Calculated properties

We ran vdW-DF-C09 on Zn3CuO4 (#221) (remark: doubtful: the cell and its end members may not have kept one structure) and found that its energy of mixing from ZnO and CuO in the Fm-3m structure is -1.030 meV/atom.